crystal, space group, case, method, remark, result
Sc2CoNiAl4, Amm2, -, r²SCAN, -, resistivity times mean free path along worst axis 17.4 ×10⁻¹⁶ Ω m²
hexagonal NbIrP, P-62m, -, PBEsol+DMFT, -, largest lasting moment of a d shell in the paramagnet 0.185 μB; largest instantaneous moment of a d shell 1.739 μB; mass enhancement of the quasiparticles 1.107
triclinic C14H14Cl4O, P-1, -, r2SCAN+rVV10, -, "electrons per atom (filled shells, Cl 3p) 5.1; band centre from the valence band top (filled shells, Cl 3p) -2.58 eV"
zeta-Cu10Sn3, P63/m, -, r²SCAN, -, interband ε2 (0.5 eV) 67; interband ε2 (0.75 eV) 25; interband ε2 (1 eV) 15; interband ε2 (1.25 eV) 24; interband ε2 (1.5 eV) 36; interband ε2 (2 eV) 19
AlTiV2O6, R3, -, r2SCAN+U, -, nearest neighbours (Al–O) 1.85 Å; nearest neighbours (Ti–O) 1.92 Å; nearest neighbours (V–O) 2.00 Å
CuPt-ordered GaAs0.5P0.5, R3m, -, r2SCAN + spin-orbit coupling, -, undoped carriers of each sign (900 K) 8.6e+15 per cm³
orthorhombic zinc silicon nitride, -, "N vacancy (V_N), Wyck. 4a, frac. coords. 0.11 0.15 0.41, most defect-favoring growth limit", r2SCAN with HSE06 band edges, further charges may be stable, formation energy with Fermi level in mid gap 3.05 eV
rhombohedral Zn5SSe2Te2, R3m, -, PBEsol, -, bulk modulus 59 GPa
orthorhombic Ba3Ge5, Cmcm, -, LDA, -, bulk modulus 45 GPa
Sr6Ge2NF, Fm-3m, -, r2SCAN+rVV10, -, field gradient Vzz (Sr) -5.56 ×10²¹ V/m²; field gradient's asymmetry (Sr) 0.00; quadrupole coupling size (Sr) 41.0 MHz; highest NQR line (Sr) 6.83 MHz; field gradient Vzz (Ge) 0.00 ×10²¹ V/m²; field gradient Vzz (N) 0.00 ×10²¹ V/m²
trigonal RuIr2Ag, P3m1, -, PBEsol, -, lowest optical phonon at the zone centre (negative if imaginary) 62.31 cm⁻¹
orthorhombic Sc2TiO5, Cmc21, calculated at 600 K, r²SCAN, -, frequency below which heat is carried in 100 nm grains (50%) 97 cm-1; frequency below which heat is carried in 100 nm grains (90%) 344 cm-1
cubic V4SbTe8, F-43m, -, r2SCAN+rVV10, -, net moment 0.61 μB per atom
Fm-3m ThO2(111) on Fm-3m SrF2(111), -, -, r2SCAN+rVV10 with HSE06 band edges, -, valence offset (film less substrate) 3.00 eV; conduction offset (film less substrate) -0.0392 eV
orthorhombic UFeB4, Pbam, -, r²SCAN, -, net moment 0.47 μB per atom
rhombohedral LuZn3GaO6, R3m, -, r²SCAN, -, "electrons per atom (filled shells, Lu 5d) 1.2; band centre from the valence band top (filled shells, Lu 5d) -2.98 eV; electrons per atom (filled shells, Lu 4f) 14; band centre from the valence band top (filled shells, Lu 4f) -1.73 eV; electrons per atom (filled shells, Zn 3d) 9.9; band centre from the valence band top (filled shells, Zn 3d) -4.39 eV"